Simulation summary

fluorite europium difluoride / B3LYP / bulk modulus: 68 GPa [experiment: bulk modulus 64.4 GPa (fluorite, 300 K, adiabatic, ultrasonic pulse)]